LDA run on TiMg2GeO6 (R3) finished: cell volume (hexagonal axes, 30 atoms) = 291.5 Å³